Calculated properties

Al3PAs2 (Imm2, no. 44) was studied in revPBE, where its unit cell volume equals 278.3 Å³ and its number of formula units Z equals 2.

CdZr3Se (Cmcm, no. 63) was studied in r²SCAN+D3(BJ)-ATM, where its unit cell volume (Z = 4) equals 441.5 Å³.

Hg2Sn2AsSb3 (Fmm2, no. 42) was studied in SevenNet-l3i5 (machine-learned potential), where its cell volume V (32 atoms) equals 1104 Å³.

Within r²SCAN, Y2PdSe (Cmcm, no. 63) is found to have a unit cell volume of 374.1 Å³ and a number of atoms in the cell of 16.

Cd2ZnTe3 (I-4m2) was studied in Stillinger-Weber (force field), where its volume of the unit cell (Z = 2) equals 383.9 Å³ and its volume per atom equals 31.99 Å³.

Pd2AgSn (P4/mmm, no. 123) was studied in PBEsol, where its unit-cell volume equals 66.11 Å³, its number of formula units Z equals 1 and its volume per atom equals 16.53 Å³.

Cd2SSe (P4/mmm) was studied in r²SCAN, where its volume of the unit cell equals 87.06 Å³ and its number of atoms in the cell equals 4.

Ba2ZrTiO6 (Pmm2) was studied in rigid-ion Morse (force field) (remark: doubtful), where its volume of the conventional unit cell equals 138.5 Å³ and its number of formula units Z equals 1.

VPt4Pd2 (C2/m) was studied in SevenNet-0 (machine-learned potential), where its cell volume V equals 212.7 Å³ and its number of formula units Z equals 2.

Si4Ge3C (P-43m, no. 215) was studied in r²SCAN, where its unit cell volume equals 144.1 Å³ and its number of atoms in the cell equals 8.

Within PBEsol, MnPdTi2O6 (R3, no. 146) is found to have a unit cell volume (hexagonal axes) of 319.6 Å³ and a number of formula units Z of 3.

RbInSb (C2/m, no. 12) was studied in r²SCAN+rVV10, where its cell volume (Z = 4) equals 419.0 Å³.